Calculated properties

With r2SCAN+rVV10, we obtain for AgNaCs2Cl6 (space group Fm-3m, cubic) a saturation magnetic polarisation Js of 0.00 T.
Calculations on Fe2O3 (space group Cc) with r2SCAN+U yield a saturation magnetic polarisation Js of 0.00 T and a magnetic energy difference ΔE = E_other − EFM (lowest-energy other order) of -217 meV per magnetic atom. In experiments on Fe2O3 (maghemite (gamma)), the saturation magnetisation is 0.478 T.